First-principles data

| Crystal | Space group | Case | Theory | two-signed thermopower at 600 K [uV/K] |
|---|---|---|---|---|
| tetradymite (Bi<sub>2</sub>STe<sub>2</sub>) | No. 166 | temperature: 600, bands: hse06, doping: 19 | Boltzmann transport in two models of scattering (r²SCAN's bands fitted to HSE06's, with spin-orbit coupling) | 0.0 |